Calculated properties

According to DFT (r2SCAN), CaCuSi (P63/mmc) has an average QTAIM atomic volume of Ca of 14.1 Å3, an average QTAIM atomic volume of Cu of 20.2 Å3 and an average QTAIM atomic volume of Si of 26.0 Å3. At the r²SCAN+rVV10 level, strontium indium sulfide (Fddd, #70) shows an average QTAIM atomic volume of Sr of 19.3 Å3, an average QTAIM atomic volume of In of 18.0 Å3 and an average QTAIM atomic volume of S of 30.7 Å3. According to DFT (r2SCAN), Na2Tl(CO3)(PO4) (P2_1/m, #11) has an average QTAIM atomic volume of Na of 8.9 Å3, an average QTAIM atomic volume of Tl of 15.8 Å3, an average QTAIM atomic volume of C of 3.5 Å3, an average QTAIM atomic volume of P of 2.9 Å3 and an average QTAIM atomic volume of O of 16.8 Å3. At the DFT (r2SCAN) level, Cu2CdSiSe3S (Cm, #8) shows an average QTAIM atomic volume of Cu of 14.9 Å3, an average QTAIM atomic volume of Cd of 20.7 Å3, an average QTAIM atomic volume of Si of 8.5 Å3, an average QTAIM atomic volume of Se of 29.2 Å3 and an average QTAIM atomic volume of S of 25.5 Å3. According to DFT (r2SCAN), Ca7RhN6 (calcium rhodium nitride) (Ibam, #72) has an average QTAIM atomic volume of Ca of 13.4 Å3, an average QTAIM atomic volume of Rh of 18.1 Å3 and an average QTAIM atomic volume of N of 18.7 Å3. At the r²SCAN+U level, K2FeF6 (potassium iron fluoride) (C2/m, #12) shows an average QTAIM atomic volume of K of 18.1 Å3, an average QTAIM atomic volume of Fe of 6.3 Å3 and an average QTAIM atomic volume of F of 14.0 Å3. At the r²SCAN+rVV10 level, SnSO4 (Pnma) shows an average QTAIM atomic volume of Sn of 20.9 Å3, an average QTAIM atomic volume of S of 3.5 Å3 and an average QTAIM atomic volume of O of 14.6 Å3. At the DFT (r2SCAN) level, the Mg-Ni-Al compound Mg2Ni7Al12 (P-6, #174) shows an average QTAIM atomic volume of Mg of 5.9 Å3, an average QTAIM atomic volume of Ni of 25.4 Å3 and an average QTAIM atomic volume of Al of 8.2 Å3. According to r²SCAN+rVV10, the Ba-Pd-Bi compound Ba3Pd4Bi2 (C2/m, #12) has an average QTAIM atomic volume of Ba of 27.9 Å3, an average QTAIM atomic volume of Pd of 24.6 Å3 and an average QTAIM atomic volume of Bi of 33.7 Å3. According to r²SCAN+rVV10, C15H19IN2O4S2 (P1, #1) has an average QTAIM atomic volume of C of 9.5 Å3, an average QTAIM atomic volume of H of 6.1 Å3, an average QTAIM atomic volume of O of 17.2 Å3, an average QTAIM atomic volume of N of 12.4 Å3, an average QTAIM atomic volume of S of 14.2 Å3 and an average QTAIM atomic volume of I of 55.9 Å3. At the DFT (r2SCAN) level, ordered Hf0.5Ti0.5Pd7 (P4/mmm, #123) shows an average QTAIM atomic volume of Hf of 11.9 Å3, an average QTAIM atomic volume of Ti of 9.5 Å3 and an average QTAIM atomic volume of Pd of 15.8 Å3. At the DFT (r2SCAN) level, Fe3Ta2S8 (Pbam) shows an average QTAIM atomic volume of Fe of 11.1 Å3, an average QTAIM atomic volume of Ta of 12.0 Å3 and an average QTAIM atomic volume of S of 24.1 Å3. At the DFT (r2SCAN) level, CsNd(SeO3)2 (C2/c, #15) shows an average QTAIM atomic volume of Cs of 33.8 Å3, an average QTAIM atomic volume of Nd of 16.6 Å3, an average QTAIM atomic volume of Se of 15.8 Å3 and an average QTAIM atomic volume of O of 16.3 Å3. According to r²SCAN+rVV10, Y2TiTe4 (C2/m) has an average QTAIM atomic volume of Y of 16.3 Å3, an average QTAIM atomic volume of Ti of 13.4 Å3 and an average QTAIM atomic volume of Te of 42.4 Å3. According to DFT (r2SCAN), Li5YO4 (lithium yttrium oxide) (P2/m, #10) has an average QTAIM atomic volume of Li of 3.0 Å3, an average QTAIM atomic volume of Y of 12.1 Å3 and an average QTAIM atomic volume of O of 17.5 Å3. According to DFT (r2SCAN), cubic perovskite cesium calcium fluoride has an average QTAIM atomic volume of Cs of 32.6 Å3, an average QTAIM atomic volume of Ca of 11.5 Å3 and an average QTAIM atomic volume of F of 16.0 Å3. According to DFT (r2SCAN), NiZnGe (nickel zinc germanide) (I4/mmm, #139) has an average QTAIM atomic volume of Ni of 12.9 Å3, an average QTAIM atomic volume of Zn of 14.6 Å3 and an average QTAIM atomic volume of Ge of 16.4 Å3. At the r²SCAN+rVV10 level, Ni2PTe2 (P63/mmc) shows an average QTAIM atomic volume of Ni of 10.9 Å3, an average QTAIM atomic volume of P of 15.9 Å3 and an average QTAIM atomic volume of Te of 30.1 Å3. At the r²SCAN+rVV10 level, Ba4Bi2O (I4/mmm) shows an average QTAIM atomic volume of Ba of 29.8 Å3, an average QTAIM atomic volume of Bi of 60.8 Å3 and an average QTAIM atomic volume of O of 17.5 Å3. According to DFT (r2SCAN), Pr3IrO7 (praseodymium iridium oxide) (Cmcm, #63) has an average QTAIM atomic volume of Pr of 16.9 Å3, an average QTAIM atomic volume of Ir of 11.5 Å3 and an average QTAIM atomic volume of O of 13.5 Å3. According to DFT (r2SCAN), Ti2Fe2Co2GaAl (P-4m2) has an average QTAIM atomic volume of Ti of 8.9 Å3, an average QTAIM atomic volume of Fe of 14.6 Å3, an average QTAIM atomic volume of Co of 15.2 Å3, an average QTAIM atomic volume of Ga of 12.5 Å3 and an average QTAIM atomic volume of Al of 5.6 Å3. According to r²SCAN+rVV10, Cs2AuICl6 (I4/mmm) has an average QTAIM atomic volume of Cs of 41.5 Å3, an average QTAIM atomic volume of Au of 20.2 Å3, an average QTAIM atomic volume of I of 27.2 Å3 and an average QTAIM atomic volume of Cl of 32.1 Å3. According to DFT (r2SCAN), Ta3C (R-3m) has an average QTAIM atomic volume of Ta of 16.5 Å3 and an average QTAIM atomic volume of C of 10.8 Å3. At the DFT (r2SCAN) level, VMoAu (C2/m) shows an average QTAIM atomic volume of V of 11.9 Å3, an average QTAIM atomic volume of Mo of 16.7 Å3 and an average QTAIM atomic volume of Au of 18.6 Å3.